First-principles data

We ran r²SCAN+rVV10 on La4GeAs2 (I-42d) and found that its DOS(E_F) is 1.02 per eV per atom.
We ran GGA-PBEsol on monoclinic BiNa2SbSe4 (P2/m) and found that its m_e* is 0.16 m₀.
When monoclinic As2O3 (P21) is calculated with DD-RSH-CAM with spin-orbit coupling, the calculated DD-RSH-CAM minimum direct gap minus fundamental gap is 0.14 eV.
When rhombohedral GaGeTe(0001) on top of rhombohedral Al2O3(0001) is calculated with r²SCAN+rVV10, the work of separation is 0.370 J m⁻², the shortest nearest-neighbour distance across the interface is 2.96 Å and the interfacial dipole is -0.311 eV.